Calculated properties

| Crystal | Space group | Case | Theory | Transition level above valence band (0/-1) [eV] | Transition level below conduction band (0/-1) [eV] |
|---|---|---|---|---|---|
| BaSbO$_{2}$Cl | Cmcm | Cl-site S | r²SCAN with HSE06 band edges | 1.25 | 2.73 |